First-principles data

crystal  space group  case  functional  remark  result
cobalt tetrachloroaluminate  C2/c, No. 15  -  r²SCAN+U+rVV10  -  mh* (7° from c*) 4.2 m0; hole eff. mass (b direction) 6.5 m0; hole effective mass mh* at 7° from [100] 11 m0
Cs₂AgH₃  C2/c, No. 15  -  r²SCAN shifted to the HSE06 gap  -  photon energy at which the direct absorption coefficient reaches 1 μm⁻¹ 3.21 eV; calculated absorption onset relative to the band gap 0.36 eV; photon energy at which the direct absorption coefficient reaches 10 μm⁻¹ 3.96 eV; optical absorption coefficient for vertical transitions at a wavelength of 589 nm 0.00 per μm; theoretical maximum power conversion efficiency of a 0.5 μm thick solar cell from direct absorption 2.4 %
GeTeSe  P21/m  at 300 K  r²SCAN+rVV10  -  third-order force as a percentage of the second-order force for classical thermal displacements 20; four-phonon percentage of the total scattering rate of heat-carrying phonons 10; coherences' conductivity κC as a percentage of total lattice thermal conductivity 5
Sn₃SeS₂  P3̄m1, No. 164  electrons  r²SCAN + spin-orbit coupling  The undoped crystal's own electrons and holes change the coefficient by 10 μV/K or more up to 10¹⁸ per cm³ at 300 K, up to 10¹⁹ at 600 K and up to 10²⁰ at 900 K, and the second set's often at heavier doping and lower temperature too. Those values hang on the gap, and on giving electrons and holes the same relaxation time. r2SCAN usually makes a gap too narrow. HSE06 gives these bands a gap of 0.16 eV  maximum power factor divided by relaxation time at 600 K 52 ×10¹⁰ W/(m K² s); maximum power factor divided by relaxation time at 900 K 78 ×10¹⁰ W/(m K² s)
Sn₀.₁₂₅Ge₀.₈₇₅/Si₀.₆₂₅Ge₀.₂₈₁₂₅Sn₀.₀₉₃₇₅ heterojunction on a (001) Ge substrate  -  -  HSE06 + spin-orbit coupling  -  CBM of Si0.625Ge0.28125Sn0.09375 relative to Sn0.125Ge0.875 -0.247 eV; VBM of Sn0.125Ge0.875 relative to Si0.625Ge0.28125Sn0.09375 0.595 eV; calculated band gap of Si₀.₆₂₅Ge₀.₂₈₁₂₅Sn₀.₀₉₃₇₅ 0.731 eV
La₆PdAu₂  P2₁/c, No. 14  -  r2SCAN  -  density of states at the Fermi level with spin-orbit coupling 1.02 per eV per atom
HfCoZn  Cmcm, No. 63  -0.75% [100] uniaxial strain  HSE12s+SOC  -  volume 15.4 Å3/atom
orthorhombic caesium lead bromide  -  -2.4% strain along [010], no Poisson relaxation  PBEsol  -  energy at which optical absorption first reaches 10 per micrometre 3.664 eV; R at 589 nm 15.99 %; index of refraction at 589 nm 2.333; Im(ñ) at 589 nm 0.000; index of refraction at 193 nm 1.130; Im(ñ) at 193 nm 0.955
AgInGeTe₄  I4̄, No. 82  holes  r²SCAN + spin-orbit coupling  The undoped crystal's own electrons and holes change the coefficient by 10 μV/K or more up to 10¹⁸ per cm³ at 900 K, and the second set's often at heavier doping and lower temperature too. Those values hang on the gap, and on giving electrons and holes the same relaxation time. r2SCAN usually makes a gap too narrow. HSE06 gives these bands a gap of 1.10 eV  maximum power factor divided by relaxation time at 300 K 5.7 ×10¹⁰ W/(m K² s); maximum power factor divided by relaxation time at 600 K 19 ×10¹⁰ W/(m K² s); maximum power factor divided by relaxation time at 900 K 35 ×10¹⁰ W/(m K² s)
Pd₃BBi  Pm3̄m, No. 221  -  HSE06  -  calculated band gap in the presence of spin-orbit coupling 0.00 eV
Cu2GeS3  Imm2  interstitial Cu, in the growth that favours it most  r²SCAN with HSE06 band edges  -  defect formation energy at mid-gap 1.49 eV
MgZrRhIn  F4̄3m, No. 216  -  r2SCAN  -  B/G ratio 2.50; longitudinal sound velocity vL 4.97 km s⁻¹; shear wave velocity 2.54 km s⁻¹; average sound velocity 2.84 km s⁻¹; T_Debye 323 K; κ_min 0.81 W/(m K)
BaYInO₄  P2₁/c, No. 14  -  r2SCAN  -  B/G ratio 2.33; longitudinal sound velocity vL 5.62 km s⁻¹; shear wave velocity 2.94 km s⁻¹; average sound velocity 3.28 km s⁻¹; T_Debye 393 K; κ_min 1.0 W/(m K)
Ga2TeS4  I4/m  Te 3d5/2 core level  HSE06  -  BE relative to the VBM 569.88 eV
Tl4CaPu3O12  Im-3m  -  r2SCAN  -  electron band mass 3.30 m0
Zr₆C₂B  P3̄1m, No. 162  -  PBEsol  -  lowest optical phonon frequency at Γ (imaginary shown as negative) 155.1 cm-1; phonon contribution to the basal-plane electrical resistivity at 300 K 33.15 μΩ·cm; phonon resistivity ρph parallel to c at T = 300 K 48.51 μΩ·cm; λ 0.291; electron MFP at 300 K 4.830 nm